Simulation summary

CuHf4N2 (Cmcm, #63) was studied in r2SCAN meta-GGA, where its maximum ρλ over the transport axes equals 30.3 ×10⁻¹⁶ Ω m². Sn6Pb6S8TeSe3 (Cm, #8) was studied in DFT (PBEsol), where its density equals 6.886 g cm⁻³, its average nearest-neighbour interatomic distance equals 2.911 angstrom, its unit-cell edge length a equals 41.60 angstrom, its b equals 4.186 angstrom, its c-axis length equals 7.244 angstrom and its ∠(a, c) of the conventional cell equals 99.94 deg. BiMnO(AsO4) (P-1) was studied in r2SCAN+U, where its √⟨u²⟩ per Cartesian component for Bi at 298 K equals 0.089 angstrom, its √⟨u²⟩ per Cartesian component for Mn at 298 K equals 0.095 angstrom, its √⟨u²⟩ per Cartesian component for As at 298 K equals 0.081 angstrom and its √⟨u²⟩ per Cartesian component for O at 298 K equals 0.104 angstrom. Within r2SCAN+rVV10 shifted to the HSE06 gap, YKI4 (C2/m, #12) is found to have a RI at 589 nm (vibration direction 26° from a) of 1.98, a b-axis refractive index at 589 nm of 2.02 and a refractive index (589 nm, 40° from c) of 2.06.